With r2SCAN, we obtain for Nb6Co16Si7 G phase a frequency-pressure slope of the highest phonon mode of 3.5 cm-1/GPa, a mode Grüneisen parameter of the highest-frequency phonon of 1.66, a minimum mode Grüneisen parameter for frequencies at or above 50 cm-1 of 0.98 and a modulus of volume elasticity of 228 GPa.
Calculations on MnGaSn in I4/mmm with r2SCAN yield a frequency-pressure slope of the highest phonon mode of 5.3 cm-1/GPa, a mode Grüneisen parameter of the highest-frequency phonon of 1.64, a minimum mode Grüneisen parameter for frequencies at or above 50 cm-1 of 1.3 and a modulus of volume elasticity of 66 GPa.
Calculations on PbBi4Te7 in P-3m1 with r2SCAN+rVV10 yield a frequency-pressure slope of the highest phonon mode of 2.5 cm-1/GPa, a mode Grüneisen parameter of the highest-frequency phonon of 0.50, a minimum mode Grüneisen parameter for frequencies at or above 50 cm-1 of 0.1 and a modulus of volume elasticity of 29 GPa.
With r2SCAN+rVV10, we obtain for Zr5Te6 in P-3m1 a frequency-pressure slope of the highest phonon mode of 3.0 cm-1/GPa, a mode Grüneisen parameter of the highest-frequency phonon of 1.04, a minimum mode Grüneisen parameter for frequencies at or above 50 cm-1 of 0.7 and a modulus of volume elasticity of 78 GPa.
With r2SCAN, we obtain for Li3SmSb2 in P-3m1 a frequency-pressure slope of the highest phonon mode of 10.9 cm-1/GPa, a mode Grüneisen parameter of the highest-frequency phonon of 1.28, a minimum mode Grüneisen parameter for frequencies at or above 50 cm-1 of 1.0 and a modulus of volume elasticity of 45 GPa.
Calculations on Ta3B4 in Immm with r2SCAN yield a frequency-pressure slope of the highest phonon mode of 4.0 cm-1/GPa, a mode Grüneisen parameter of the highest-frequency phonon of 1.58, a minimum mode Grüneisen parameter for frequencies at or above 50 cm-1 of 1.31 and a modulus of volume elasticity of 308 GPa.
With r2SCAN, we obtain for ScZr6N8 in Fm-3m a frequency-pressure slope of the highest phonon mode of 3.9 cm-1/GPa, a mode Grüneisen parameter of the highest-frequency phonon of 1.52, a minimum mode Grüneisen parameter for frequencies at or above 50 cm-1 of 0.55 and a modulus of volume elasticity of 239 GPa.
With r2SCAN+U, we obtain for Sr3NiPtO6 in R-3c a frequency-pressure slope of the highest phonon mode of 4.7 cm-1/GPa, a mode Grüneisen parameter of the highest-frequency phonon of 0.89, a minimum mode Grüneisen parameter for frequencies at or above 50 cm-1 of 0.74 and a modulus of volume elasticity of 121 GPa.
Calculations on Ba3Hf2Se7 in I4/mmm with r2SCAN+rVV10 yield a frequency-pressure slope of the highest phonon mode of 5.3 cm-1/GPa, a mode Grüneisen parameter of the highest-frequency phonon of 1.34, a minimum mode Grüneisen parameter for frequencies at or above 50 cm-1 of 0.8 and a modulus of volume elasticity of 58 GPa.
Calculations on Ni2Zn3Si in Fd-3m with r2SCAN yield a frequency-pressure slope of the highest phonon mode of 5.0 cm-1/GPa, a mode Grüneisen parameter of the highest-frequency phonon of 1.67, a minimum mode Grüneisen parameter for frequencies at or above 50 cm-1 of 0.77 and a modulus of volume elasticity of 152 GPa.
Calculations on MgP4 in P2_1/c with r2SCAN yield a frequency-pressure slope of the highest phonon mode of 4.4 cm-1/GPa, a mode Grüneisen parameter of the highest-frequency phonon of 0.56, a minimum mode Grüneisen parameter for frequencies at or above 50 cm-1 of 0.32 and a modulus of volume elasticity of 63 GPa.
Calculations on YRuSi in Pnma with r2SCAN yield a frequency-pressure slope of the highest phonon mode of 3.9 cm-1/GPa, a mode Grüneisen parameter of the highest-frequency phonon of 1.51, a minimum mode Grüneisen parameter for frequencies at or above 50 cm-1 of 0.9 and a modulus of volume elasticity of 138 GPa.